Calculated properties

compound & symmetry & theory & photon energy hν at the 10 per micron onset of direct absorption [eV] & direct optical absorption coefficient α at λ = 589 nm [per μm] & theoretical maximum power conversion efficiency of a 0.5 μm thick solar cell from direct absorption [%] \\
\hline
Ca1 Cs4 F12 Hg3 & Im$\bar{3}$m & r2SCAN shifted to the HSE06 gap & 5.30 & 0.00 & 0.0 \\